Computed values

When Ce3Sn5 (#63) is calculated with r2SCAN, the resistivity times mean free path along worst axis is 34.5 ×10⁻¹⁶ Ω m² and the spin polarisation of current is -20 %.

When the point defect Va_S in MgHgCd2S4 (#121) is calculated with HSE06, the transition level above valence band (+2/0) is 1.27 eV and the transition level below conduction band (+2/0) is 0.95 eV.

When Zr2N2S (P-3m1) is calculated with r2SCAN, the density is 5.52 g/cm³, the energy above competing phases is 11 meV/atom and the cohesive energy is 6.75 eV/atom.

When In2AlPTe3 (#8) is calculated with LDA, the volume is 30 Å³ per atom.

We ran r2SCAN on K4RaU3O12 (#166) and found that its field gradient Vzz (Ra) is 4.67 ×10²¹ V/m², its field gradient's asymmetry (Ra) is 0.00, its field gradient Vzz (U) is 55.8 ×10²¹ V/m² and its field gradient's asymmetry (U) is 0.19.

We ran r2SCAN on Sc2Pd4ZnSn (R-3m) and found that its states at the Fermi level per eV per atom of its element (Sc 3d) is 0.51, its states at the Fermi level per eV per atom of its element (Pd 4d) is 0.15, its states at the Fermi level per eV per atom of its element (Zn 3d) is 0.005, its states at the Fermi level per eV per atom of its element (Sn 5s) is 0.029 and its states at the Fermi level per eV per atom of its element (Sn 5p) is 0.32.

When C4H12AgNS5 (#9) is calculated with r2SCAN and r2SCAN+rVV10, the static permittivity is 5.

When Sr4Fe3O10 (I4/mmm) is calculated with r2SCAN+U, the volume is 12 Å³ per atom.

We ran r2SCAN+rVV10 on P42/mnm TaO2(100) on P63mc ZnS(0001)A [4H polytype] and found that its shortest distance across is 1.97 Å and its interface dipole is 0.08 eV.

We ran r2SCAN on the point defect S_P in CaCd2P2 (#164) (16.7% S) and found that its lattice constant a is 4.351 Å, its lattice constant c is 6.923 Å, its mean distance from the doped site to its 7 nearest neighbours is 2.883 Å and its change in volume per atom is 0.991 %.

When gallium niobate(0 1 0) surface (#30) (9.3 Å film) is calculated with PBEsol, the surface electron affinity is 5.6 eV.

When SrRhIn2Al2 (Pmma) is calculated with r2SCAN, the electrons per atom (filled shells, Rh 4d) is 8.5, the band centre from the Fermi level (filled shells, Rh 4d) is -2.91 eV, the electrons per atom (filled shells, In 5s) is 1.2, the band centre from the Fermi level (filled shells, In 5s) is -5.53 eV, the electrons per atom (filled shells, In 5p) is 2.3 and the band centre from the Fermi level (filled shells, In 5p) is -2.48 eV.

We ran r2SCAN on FeRh2Ir8 (C2/m) and found that its net moment is 0.0 μB per atom.

We ran r2SCAN with HSE06 band edges on interstitial Lu in SrLu2O4 (Pnma) and found that its zero phonon line (hole capture at charge +1) is 4.32 eV, its relaxation energy (hole capture at charge +1) is 1.14 eV, its emission peak if radiative (hole capture at charge +1) is 3.19 eV and its emission width at 300 K (hole capture at charge +1) is 0.62 eV.

When NdGaSb2 (I-42d) (temperature: 300) is calculated with Boltzmann equation in PBEsol (remark: without scattering by electrons; metallic, and in good metals electrons carry most of the heat; the lattice part leaves out scattering by electrons, so may be too high), the mean lattice thermal conductivity at 300 K by the Boltzmann equation in PBEsol is 2.92 W/(m K), the lattice thermal conductivity in its worst direction at 300 K by the Boltzmann equation in PBEsol is 1.41 W/(m K) and the ratio of the best direction's lattice thermal conductivity to the worst's at 300 K by the Boltzmann equation in PBEsol is 2.61.

We ran r2SCAN on calcium indate (#227) and found that its mean static permittivity is 9.2, its mean polar phonon is 69 meV and its mean phonon is 39 meV.

We ran r2SCAN on CeAuGeH (#129) and found that its volume is 17 Å³ per atom.

We ran r2SCAN on HfTiMnIn (#99) and found that its electrons per atom (filled shells, In 5s) is 1.1, its band centre from the Fermi level (filled shells, In 5s) is -6.29 eV, its electrons per atom (filled shells, In 5p) is 2.5 and its band centre from the Fermi level (filled shells, In 5p) is -2.97 eV.

We ran r2SCAN on LiAlB14 (#74) and found that its rms displacement at 298 K (B, a) is 0.056 Å, its rms displacement at 298 K (B, b) is 0.058 Å and its rms displacement at 298 K (B, c) is 0.057 Å.

When La8Ge5Sb (#82) is calculated with r2SCAN, the energy of formation is -1.0 eV per atom.

When La2LuGa4AlO12 (#73) is calculated with r2SCAN, the energy of formation is -2.9 eV per atom.

When C49-titanium disilicide is calculated with r2SCAN, the compliances at 0 K (S11) is 4.15 1/TPa, the compliances at 0 K (S22) is 5.68 1/TPa, the compliances at 0 K (S33) is 3.61 1/TPa, the compliances at 0 K (S12) is -0.94 1/TPa, the compliances at 0 K (S13) is -1.13 1/TPa and the compliances at 0 K (S23) is -0.71 1/TPa.

We ran r2SCAN on La3Ni4Ge2 (#12) and found that its mean Bader charge (La) is 1.48 e, its mean Bader charge (Ni) is -0.67 e and its mean Bader charge (Ge) is -0.87 e.

When NaAlSiS4 (#82) is calculated with HSE06 (remark: doubtful), the hole mass (harmonic mean over directions) is 1.594 m_e.

We ran r2SCAN on Ba2Ga7Ge (#115) and found that its shear modulus is 35.3 GPa, its Young's modulus is 87.0 GPa, its Poisson ratio is 0.23, its density is 6.16 g/cm³, its hydrostatic bulk modulus is 54.4 GPa and its universal anisotropy index is 0.70.

We ran r2SCAN on LaScW2C3 (#8) and found that its elastic constant (C11) is 267 GPa, its elastic constant (C12) is 109 GPa, its elastic constant (C13) is 127 GPa, its elastic constant (C22) is 241 GPa, its elastic constant (C23) is 75.9 GPa and its elastic constant (C33) is 343 GPa.

We ran r2SCAN with HSE06 band edges on F on O's site in Ba3Sc(CO3)F7 (Cmcm) (site 8g at 0.1 0.59 0.25) (remark: further charges may be stable) and found that its transition level above valence band (+1/-1) is 3.88 eV and its transition level below conduction band (+1/-1) is 3.27 eV.

We ran r2SCAN on YPt2In2 (#129) and found that its states at the Fermi level is 0.44 per eV per atom.

We ran HSE06 on lithium dysprosium tetraphosphate(2 0 -1) surface (#15) (outermost layer O, subsurface O and P, from the bulk band edges) (remark: 4f levels left out) and found that its surface electron affinity is 3.0 eV.

When CrSi2-type HfSn2 is calculated with r2SCAN, the highest phonon energy is 24 meV.

When a CdZnTe2(100) [zincblende (110)]/InAs(110) heterostructure is calculated with HSE06 (remark: not checked against measurements), the valence offset (film less substrate) is -0.06 eV and the conduction offset (film less substrate) is 1.19 eV.

We ran HSE06 on Mg2CdZn2Se5 (#44) and found that its electronic permittivity is 5.26, its refractive index is 2.29, its birefringence is 0.017, its reflectance below the gap is 0.154 and its electronic polarisability is 35.0 Å³ per formula unit.